Simulation summary

| compound | symmetry | theory | field gradient Vzz (K) [×10²¹ V/m²] | field gradient's asymmetry (K) | quadrupole coupling size (K) [MHz] | highest NQR line (K) [MHz] | field gradient Vzz (S) [×10²¹ V/m²] | field gradient's asymmetry (S) |
|---|---|---|---|---|---|---|---|---|
| C18H24K2O8S2 | P-1 | r2SCAN+rVV10 | -1.19 | 0.31 | 1.73 | 0.879 | -0.59 | 0.94 |